First-principles data

Calculations on CaMgFeH6 (F-43m) with PBE yield a cell volume V (36 atoms) of 304.2 Å³.

With r²SCAN+D3(BJ), we obtain for Nb2S (P4/nmm) a cell volume V (6 atoms) of 101.4 Å³.

With PBE, we obtain for MoO2Cl2 (C2/m) a cell volume V (40 atoms) of 978.4 Å³.

Calculations on AuGa2 (Fm-3m) with PBE yield a cell volume V of 239.3 Å³ and a number of formula units Z of 4.

Calculations on 3R-AgGaO2 with BLYP yield a cell volume V (hexagonal axes) of 155.6 Å³ and a number of formula units Z of 3.

Calculations on GeSi3O8 (Cmmm) with r2SCAN yield a cell volume V (24 atoms) of 196.0 Å³.

With AM05, we obtain for HfTiSi (P4/nmm) a cell volume V of 100.1 Å³ and a number of formula units Z of 2.

Calculations on Y3AuZn2Al3 (P-62m) with PBEsol yield a cell volume V (Z = 1) of 178.2 Å³.

Calculations on YScLu4Ta2O14 (C2/m) with HSE06 yield a cell volume V (44 atoms) of 553.4 Å³.

Calculations on Cs2TeCl4Br2 (I4/mmm) with r2SCAN yield a cell volume V of 621.1 Å³ and a number of formula units Z of 2.

With r2SCAN, we obtain for YIrGe2 (Immm) a cell volume V (Z = 8) of 606.1 Å³.

With r²SCAN+rVV10, we obtain for RhAuBi4 (P4/mmm) a cell volume V (Z = 1) of 158.1 Å³ and a volume per atom of 26.35 Å³.